First-principles data

Within hybrid DFT (HSE06), Li2HgGeS2Te2 [Fmm2] is found to have a volume of 26 Å³/atom.
intermetallic MgNiIn2 [Cmcm] was studied in DFT (r2SCAN), where its field gradient Vzz (Mg) equals -1.63 ×10²¹ V/m², its field gradient's asymmetry (Mg) equals 0.97, its quadrupole coupling size (Mg) equals 7.84 MHz, its highest NQR line (Mg) equals 2.09 MHz, its field gradient Vzz (Ni) equals -0.80 ×10²¹ V/m² and its field gradient's asymmetry (Ni) equals 0.47.
Within DFT (r2SCAN), the cesium potassium gold oxide CsK2AuO2 [Pnma] is found to have an electron Frohlich coupling of 5.34, an electron polaron binding of 157 meV, a hole Frohlich coupling of 13.6 and a mean longitudinal polar phonon of 27 meV.
the potassium lithium zirconium sulfide K2Li2ZrS4 [C2/m] was studied in DFT (r2SCAN), where its nearest neighbours (Li–S) equals 2.35 Å, its nearest neighbours (Zr–S) equals 2.59 Å and its nearest neighbours (K–S) equals 3.24 Å.